r2SCAN run on BaCdPF (space group P4/nmm), temperature: 300, carriers: electrons, doping: 19 finished: mobility of electrons at 300 K by AMSET along the second-best axis = 92 cm²/(V s), share of polar phonons in the pure crystal's scattering of electrons at 300 K = 98 %, rate at which polar phonons scatter electrons in the pure crystal at 300 K = 87.1 per ps, mobility with 10¹⁹ electrons per cm³ at 300 K by AMSET = 99 cm²/(V s), conductivity with 10¹⁹ electrons per cm³ at 300 K by AMSET = 158 S/cm, peak power factor with electrons at 300 K by AMSET along the best axis = 7.6 μW/(cm K²)